barium chromium osmium oxide Ba<sub>2</sub>CrOsO<sub>6</sub> (Fm-3m), transition: Curie / PBE linear response, Monte Carlo / Curie temperature by linear response 672 K
barium manganese chromium oxide Ba<sub>2</sub>MnCrO<sub>6</sub> (R-3m), transition: Curie / r²SCAN linear response, Monte Carlo / Curie temperature by linear response 322 K
sodium copper nickel fluoride NaCuNiF<sub>6</sub> (Pc), transition: Curie / PBE+U linear response, Monte Carlo / Curie temperature by linear response 492 K